First-principles data

Crystal; Space group; Functional; Density of states within about 0.2 eV of the Fermi level [states/eV per atom]; Mean Fermi velocity [10⁵ m/s]
hexagonal Ta₂CB; P6̄m2, hexagonal; MS1; 0.248; 6.122
tetragonal Ru-Ni compound RuNi; P4/nmm, tetragonal; HSE; 0.977; 4.903